First-principles data

C₁₃H₁₀Cl₂O₃S (space group P1̄); r2SCAN+rVV10; energy offset between the first and second valence bands 0.00 eV
rock-salt CaS; r2SCAN+D3; ΔE_f -2.51 eV atom⁻¹ [experimental value: formation enthalpy = -482 kJ/mol (cubic)]
Pt2CuAg (space group R3m); DFT (r2SCAN); R(450 nm) 56 %; R(550 nm) 62 %; R(633 nm) 65 %; R(650 nm) 66 %
In₃ZnAg₆ (space group P2₁/m); DFT (r2SCAN); average Bader volume of Ag 18.7 Å^3; average Bader volume of Zn 14.7 Å^3; average Bader volume of In 19.6 Å^3
Ir₆YGe₄ (space group P6̄m2); DFT (r2SCAN); average Bader volume of Y 14.3 Å^3; average Bader volume of Ir 18.3 Å^3; average Bader volume of Ge 12.1 Å^3
RbSrMnCl5 (space group C2/c); r2SCAN+U+rVV10; main component V_zz of the EFG tensor at Rb 4.62 ×10²¹ V/m²; η of the EFG at Rb 0.30; abs(C_Q) for Rb 14.9 MHz; highest nuclear quadrupole resonance frequency of rubidium 7.57 MHz; main component V_zz of the EFG tensor at Sr -6.48 ×10²¹ V/m²; η of the EFG at Sr 0.08
Pd₅KAs₃ (space group Cmcm); DFT (r2SCAN); density 7.84 g/cm^3; formation energy with respect to competing phases -19 meV atom⁻¹; energy of cohesion 3.81 eV atom⁻¹; Fermi-level density of states 0.44 per eV per atom
Pnma ZrPtGe(100) on top of I4̄2m Ag₂ZnSnS₄(110), coincidence cell 2; r2SCAN+rVV10; minimum atom–atom distance between film and substrate 2.44 angstrom; interfacial dipole -1.56 eV
F-43m LiZnN(110) on Pm-3m Ca3PN(110); r2SCAN+rVV10; ideal work of separation 1.48 J/m2; minimum atom–atom distance between film and substrate 1.86 angstrom; interfacial dipole 2.64 eV
WSSe/WSeTe bilayer; r2SCAN+rVV10 with HSE06 band edges; ΔE_c (WSSe relative to WSeTe) -0.149 eV
AgSnO₅As (space group C2/c), Al_Sn, in equilibrium with the host's decomposition products; r2SCAN with HSE06 band edges (remark: further charges may be stable); formation energy E_f of the defect with charge -1 for a Fermi level at the top of the valence band 2.21 eV
paramelaconite (Cu₄O₃); DFT (r2SCAN); Cu-projected mean phonon frequency 184 cm^-1; O-projected mean phonon frequency 479 cm^-1
SrZn2Ge2 (space group I4/mmm); DFT (r2SCAN); unscreened Drude plasma energy 3.68 eV; lowest principal unscreened plasma frequency 2.99 eV; lowest bulk plasmon energy 13.90 eV; α_s (opaque sample) 48 %; visible light transmission (VLT) through a 10 nm film 20 %; hyperbolic spectral bandwidth Δ(ħω) 0.00 eV
Fe5Al3 (space group Im-3m); r2SCAN+rVV10; ΔE_f -0.13 eV atom⁻¹
TiSi₂O₆ (space group C2); DFT (r2SCAN); unit cell dimension a 9.317 angstrom; b-axis length 4.913 angstrom; unit-cell parameter c 5.636 angstrom; density 2.576 g/cm^3; avg. NN distance r_NN 1.640 angstrom; ∠(a, c) of the conventional cell 91.03 °
Sn₂BaO₃ (space group C2/c); DFT (LDA) (remark: doubtful: it includes the strain energy of another functional's geometry); ΔE_f -2.05 eV atom⁻¹